DFT results

monoclinic HfO₂, substitutional N impurity at the O site complexed with a substitutional Ti impurity at the Hf site by DFT-r2SCAN => trap level Et − Ev (3+/2+) 0.75 eV, trap level Et − Ev (2+/-) 1.11 eV, trap level Et − Ev (-/2-) 3.82 eV, trap level Et − Ev (2-/3-) 4.71 eV
Li3Fe2(PO4)3 in R-3, at 300 K by r²SCAN+U => wavenumber below which modes carry 50% of the heat in a polycrystal with 100 nm grains 69 cm^-1, wavenumber below which modes carry 90% of the heat in a polycrystal with 100 nm grains 188 cm^-1
TaRu₃ in P-6m2, hexagonal by DFT-r2SCAN => average linear TEC at T = 100 K 4.2 ×10⁻⁶ K⁻¹, average linear TEC at T = 200 K 5.9 ×10⁻⁶ K⁻¹, average linear TEC at T = 300 K 6.3 ×10⁻⁶ K⁻¹, average linear TEC at T = 400 K 6.5 ×10⁻⁶ K⁻¹, average linear TEC at T = 500 K 6.6 ×10⁻⁶ K⁻¹, average linear TEC at T = 700 K 6.7 ×10⁻⁶ K⁻¹
Mg2ScSn in P4/mmm, +2.4% biaxial strain in the (001) plane by r²SCAN+SOC => volume per atom 22.4 Å3/atom
Ca₁₁Mn₂N₁₀ in Cm, monoclinic by r²SCAN and HSE06 => maximum thickness-shear-mode (TSM) coupling coefficient k² 28.0 %, largest effective transverse piezoelectric coefficient of a clamped film 1.82 C/m2, maximum harvesting FOM (e31,f)²/(ε_0ε_r) 12.0 GPa
ScHfZrCu in P4mm, tetragonal by DFT-r2SCAN => number of electrons outside the atoms per formula unit 0.18
(10-11) Sr₃MgPtO₆ surface in R-3c, rhombohedral, Sr-terminated, with O beneath, from the bulk band edges by DFT-HSE06 => surface electron affinity χ 0.27 eV
lithium niobate-type ZnGeO₃ by DFT-r2SCAN => phonon frequency ω of the mode with the highest Raman intensity 482 cm^-1, percentage of the total Raman spectral area in the strongest line 61, Raman efficiency (strongest line) 61 ×10⁻⁹ per cm per sr, total Raman efficiency S_tot 99 ×10⁻⁹ per cm per sr, average electronic dielectric constant 4.29
Ga₃Sn₄ in C2/m, monoclinic by DFT-r2SCAN => shear elastic modulus 20.4 GPa, modulus of elasticity 54.5 GPa, Poisson's ratio 0.34, ρ 6.73 g/cm3, hydrostatic bulk modulus 55.4 GPa, A^U 4.1
C₁₀H₁₁NTe in P-1, triclinic by r²SCAN+rVV10 shifted to the HSE06 gap => optical absorption edge at 1 μm⁻¹ (direct transitions only) 3.82 eV, calculated absorption threshold measured from the band-gap energy 0.04 eV, optical absorption edge at 10 μm⁻¹ (direct transitions only) 3.95 eV, linear absorption coefficient (direct transitions, 589 nm) 0.00 per μm, theoretical maximum power conversion efficiency of a 0.5 μm thick solar cell from direct absorption 0.2 %
non-crystalline Si₂₄.₅Ti₅.₄Al₄.₁O₆₆ by r²SCAN+rVV10 (remark: a learned potential made the glass) => vibrational specific heat (harmonic, T = 100 K) 0.262 J/g·K, vibrational specific heat (harmonic, T = 150 K) 0.411 J/g·K, vibrational specific heat (harmonic, T = 200 K) 0.536 J/g·K, vibrational specific heat (harmonic, T = 250 K) 0.640 J/g·K, vibrational specific heat (harmonic, T = 300 K) 0.726 J/g·K, vibrational specific heat (harmonic, T = 400 K) 0.855 J/g·K
RbCsZnO₂ in I4mm, tetragonal by DFT (LDA) => volume per atom 23.4 Å3/atom
Rb₄AuICl₂ in P2/m, monoclinic by r²SCAN with spin–orbit coupling => spin splitting of the valence band 0.00 meV, valence-band linear Rashba/Dresselhaus spin-splitting coefficient 0.00 eV Å, SOC-induced conduction-band spin splitting 0.00 meV, coefficient α of the linear-in-k spin splitting in the conduction band 0.00 eV Å
La2Pd2In in P4/mbm by DFT-r2SCAN => absorptive part of the interband relative permittivity at 3 eV 12, absorptive part of the interband relative permittivity at 5 eV 7.4
Co₆BSnPb in P4/nmm, tetragonal by AM05 => D(E) averaged from about 0.4 eV below to about 0.4 eV above EF 1.284 states/eV per atom, spin polarisation of the electronic states near the Fermi level -16.98 %, largest local magnetic moment (spin contribution) 0.289 μB
Y₂Rh₁₂P₇ in P-3, trigonal by DFT-r2SCAN (remark: metallic, and in good metals electrons carry most of the heat) => bulk/shear modulus ratio 2.62, longitudinal wave velocity 5.99 km/s, transverse wave speed cT 3.01 km/s, Debye sound velocity vD 3.38 km/s, θD 413 K, amorphous limit of the lattice thermal conductivity 1.1 W/m-K
GaSiS₃ in P-31m, trigonal by r²SCAN+rVV10 => density-of-states mass of conduction electrons 1.8 m_0, NC (300 K) 5.9e+19 per cm³, ΔE to next CB 0.04 eV, hole eff. mass 1.4 m_0, hole DOS mass mdh 5.9 m_0, valence band effective density of states Nv at 300 K 3.6e+20 per cm³
CaAu₂Ge₂ in I4/mmm, tetragonal by DFT-r2SCAN => plasma frequency ωp 5.84 eV, root mean square (RMS) electron velocity on the Fermi surface 9.80 ×10⁵ m/s, resistivity–mean free path product (ρλ) 14.4 ×10⁻¹⁶ Ω m², minimum plasma frequency 5.24 eV, maximum Drude plasma frequency 6.87 eV, resistivity × MFP along the best axis 10.9 ×10⁻¹⁶ Ω m²
C₆H₁₁Cl₅OZr in P-1, triclinic by r²SCAN+rVV10 => electric field gradient Vzz at Zr 2.21 ×10²¹ V/m², asymmetry parameter of the electric field gradient at Zr 0.76, magnitude of e²qQ/h at the Zr site 9.39 MHz, highest-frequency Zr NQR line 2.58 MHz, electric field gradient Vzz at O -14.1 ×10²¹ V/m², asymmetry parameter of the electric field gradient at O 0.32
Ni₆GaAs in P4/mmm, tetragonal by DFT-r2SCAN => (ρλ)_max (worst transport axis) 25.1 ×10⁻¹⁶ Ω m², transport spin polarization Pt 15 %
AuAsOS in P21, F on O's site, site 2a at 0.08 -0.08 0.47 by r²SCAN with HSE06 band edges => trap level Et − Ev (+/0) 1.47 eV, donor ionization energy (+/0) 1.40 eV, acceptor ionization energy (0/-) 1.54 eV, trap depth Ec − Et (0/-) 1.33 eV
Al₂CTe in I-42d, tetragonal, negative charge carriers (e⁻) by r²SCAN with spin–orbit coupling (remark: The undoped crystal's own electrons and holes change the coefficient by 10 μV/K or more up to 10¹⁸ per cm³ at 900 K, and the second set's often at heavier doping and lower temperature too. Those values hang on the gap, and on giving electrons and holes the same relaxation time. r2SCAN usually makes a gap too narrow. HSE06 gives these bands a gap of 1.26 eV) => Seebeck coefficient (1e+18 cm⁻³ doping, 600 K) -439 μV K⁻¹, Seebeck coefficient (1e+19 cm⁻³ doping, 600 K) -246 μV K⁻¹, Seebeck coefficient (1e+20 cm⁻³ doping, 600 K) -92 μV K⁻¹
amorphous B60C17N15H8 at 2.468 g/cm³ by r²SCAN+rVV10 (remark: a learned potential made the glass; this method failed its lab check; its conductivities tend to be low) => Allen–Feldman κ at 600 K 2.41 W/m-K
LaAs₂P₃ in P2₁/m, monoclinic, T = 300 K by DFT-r2SCAN => lattice thermal conductivity along the a axis within a single 100 nm grain 1.1 W/m-K, intragranular κ_lat along the b axis (grain size 100 nm) 2.7 W/m-K, intragranular κ_lat along the c axis (grain size 100 nm) 2.1 W/m-K
C₁₂H₁₆N₆O₆ in P2₁/c, monoclinic by r²SCAN+rVV10 => C 2p orbital occupancy per atom 2.6, C 2p-band center vs. VBM (occupied states) -5.08 eV, H 1s orbital occupancy per atom 0.7, H 1s-band center vs. VBM (occupied states) -5.43 eV, O 2p orbital occupancy per atom 4.4, O 2p-band center vs. VBM (occupied states) -3.44 eV
Ba₂MgAsP in Cmc2₁, orthorhombic, negative charge carriers (e⁻) by r²SCAN with spin–orbit coupling => (PF/τ)_max (300 K, abs(S) ≥ 100 μV/K) 3.5 ×10¹⁰ W/(m K² s), (PF/τ)_max (600 K, abs(S) ≥ 100 μV/K) 12 ×10¹⁰ W/(m K² s)
Al4C2SeS in I-4 by DFT-r2SCAN => volume per atom 15.8 Å3/atom
TaRu₂Zn in P4/mmm, tetragonal, 99Ru Mössbauer resonance by DFT-r2SCAN => Ru Mössbauer shift δ (w.r.t. Ru metal) -0.27 mm/s, ruthenium nuclear quadrupole coupling e²Qq -0.51 mm/s, electric field gradient Vzz at Ru -6.58 ×10²¹ V/m², asymmetry parameter of the electric field gradient at Ru 0.00
Ti in P6/mmm by DFT (LDA) (remark: doubtful: the average over energy may be far from the value at the Fermi level itself, and can even change the other way) => D(E) averaged from about 0.2 eV below to about 0.2 eV above EF 0.993 states/eV per atom
BaAg₂GeSe₄ in I222, orthorhombic by r²SCAN+rVV10 and r²SCAN => largest longitudinal component of the piezoelectric stress tensor in any direction 0.07 C/m2, longitudinal d_max 1.8 pC/N, largest shear piezoelectric strain coefficient 8.1 pC/N, magnitude of the piezoelectric charge constant under hydrostatic pressure 0.0 pC/N, maximum longitudinal g coefficient 17.1 mV m/N, maximum k_t² 0.1 %
ScInTeO6 in P312 by DFT-r2SCAN => magnitude of e²qQ/h at the In site 143 MHz, highest-frequency In NQR line 23.8 MHz, electric field gradient Vzz at Te 1.81 ×10²¹ V/m², asymmetry parameter of the electric field gradient at Te 0.00, electric field gradient Vzz at O 10.8 ×10²¹ V/m², asymmetry parameter of the electric field gradient at O 0.89
PbCuHgO₄ in Imma, orthorhombic by r²SCAN+U => DOS at the Fermi level (SOC included) 0.01 per eV per atom